DFT results

According to r2SCAN, IrTaO₄ (I4₁md, no. 109) has a mean longitudinal polar phonon of 50 meV.